Simulation summary

* NiCoCr6 (P-6m2): PET-OMat-S (machine-learned potential) (remark: without LO-TO splitting) highest-frequency Γ mode without LO–TO splitting 323 cm-1
* Be2CuBS4 (I-42m): DD-RSH-CAM with spin-orbit coupling calculated DD-RSH-CAM minimum direct gap minus fundamental gap 0.00 eV
* Pt3CdO6 (Cmmm): r2SCAN elastic tensor component C44 43.0 GPa, elastic tensor component C55 57.4 GPa, elastic tensor component C66 120 GPa
* C12H14Cl2N2Sn (P21/c): r2SCAN+rVV10 B/G ratio 1.84, longitudinal sound velocity 4.03 km/s, S-wave velocity V_S 2.26 km/s, mean sound velocity v_m 2.52 km/s, Debye temperature 339 K, minimal lattice thermal conductivity (k_min) 0.97 W/m-K